We ran HSE06 hybrid DFT on AlGaCu2S4 (space group I-4) and found that its magnetic moment is 0.00 μB/formula unit.
When NaCaPd6 (space group P4/mmm) is calculated with r2SCAN meta-GGA (remark: the magnetic order is undecided), the net moment is 0.38 μB/formula unit.